First-principles data

DFT (PBEsol) run on intermetallic TaPd (No. 129) finished: cell volume = 64.43 Å³, number of atoms in the cell = 4
r2SCAN meta-GGA run on intermetallic Pd2PbBi (No. 187) finished: cell volume (4 atoms) = 89.12 Å³
r2SCAN meta-GGA run on intermetallic Ni3CuAl4 (No. 123) finished: cell volume = 96.07 Å³, number of formula units Z = 1
GFN1-xTB (tight binding) run on CoNi4Si10 (I4/m) finished: cell volume = 450.3 Å³, number of formula units Z = 2
SevenNet-l3i5 (machine-learned potential) run on Mg2SiO4 (I4/mmm) finished: cell volume (Z = 2) = 131.2 Å³
DFT (PBEsol) run on La6In2NO (No. 225) finished: cell volume = 1022 Å³, number of atoms in the cell = 40, volume per atom = 25.55 Å³
DFT (PBEsol) run on HfTi3Si2 (hafnium titanium silicide) (No. 164) finished: cell volume = 92.71 Å³, number of atoms in the cell = 6
r2SCAN meta-GGA run on cubic perovskite caesium magnesium fluoride finished: cell volume (Z = 1) = 73.75 Å³
r2SCAN+rVV10 run on Rb2PtSe2 (rubidium platinum selenide) (No. 71) finished: cell volume (10 atoms) = 287.8 Å³
r2SCAN meta-GGA run on GePN3 (Cc) finished: cell volume = 239.8 Å³, number of atoms in the cell = 20
DFT (PBE) run on NiCuSn2 (Pnnm) finished: cell volume = 146.2 Å³, number of formula units Z = 2
DFT (PBEsol) run on Na2TaNbO6 (sodium tantalum niobium oxide) (No. 146) finished: cell volume (hexagonal axes) = 356.8 Å³, number of atoms in the cell = 30, volume per atom = 11.89 Å³
SevenNet-0 (machine-learned potential) run on Sn3SiGe4 (No. 215) finished: cell volume = 221.9 Å³, number of formula units Z = 1
PW91 run on intermetallic MgRu2 (No. 227) finished: cell volume = 385.4 Å³, number of atoms in the cell = 24
r2SCAN meta-GGA run on ZrPd4Sb (Cmmm) finished: cell volume = 201.5 Å³, number of formula units Z = 2
r2SCAN meta-GGA run on intermetallic MoNi2Ir (No. 119) finished: cell volume (8 atoms) = 101.0 Å³
DFT (PBEsol) run on Sr2CaTa3O9 (P4/mmm) finished: cell volume = 193.1 Å³, number of atoms in the cell = 15
DFT (PBEsol) run on intermetallic RuNi2Cu2 (No. 166) finished: cell volume (hexagonal axes) = 172.2 Å³, number of atoms in the cell = 15
DFT (PBEsol) run on BeCd3S4 (I-42m) finished: cell volume = 343.7 Å³, number of formula units Z = 2
DFT-LDA run on SnTiO2S (No. 25) finished: cell volume (5 atoms) = 73.72 Å³
r2SCAN+U run on Cd2FeO4 (cadmium iron oxide) (No. 15) finished: cell volume = 363.2 Å³, number of atoms in the cell = 28
r2SCAN meta-GGA run on intermetallic YSc2MgIn4 (No. 166) finished: cell volume (hexagonal axes) = 565.2 Å³, number of formula units Z = 3
PET-OMat-S (machine-learned potential) run on RuPtPd2Si4 (Pm) finished: cell volume (8 atoms) = 118.4 Å³
PET-OMat-S (machine-learned potential) run on PbSnSeTe (R3m) finished: cell volume (hexagonal axes, 12 atoms) = 379.2 Å³
PBEsol+U run on K2VMnF6 (Fm-3m) finished: cell volume (40 atoms) = 580.3 Å³
r2SCAN meta-GGA run on LiAlTe2 (R3m) finished: cell volume (hexagonal axes) = 358.7 Å³, number of atoms in the cell = 12, volume per atom = 29.89 Å³
DFT (PBEsol) run on LiHSe (Ama2) finished: cell volume (12 atoms) = 211.9 Å³
r2SCAN meta-GGA run on NbNi4P2 (niobium nickel phosphide) (No. 136) finished: cell volume = 162.0 Å³, number of atoms in the cell = 14
optB88-vdW run on zirconium monosulfide (No. 109) finished: cell volume (Z = 4) = 143.9 Å³, volume per atom = 17.98 Å³
OFR2 run on L10 CoPt (No. 123) finished: cell volume = 26.05 Å³, number of atoms in the cell = 2
r2SCAN meta-GGA run on CsKMgCdSb2 (No. 25) finished: cell volume = 211.3 Å³, number of formula units Z = 1
PET-OMat-S (machine-learned potential) run on hexagonal LaCl3 (P63/m) finished: cell volume (Z = 2) = 218.5 Å³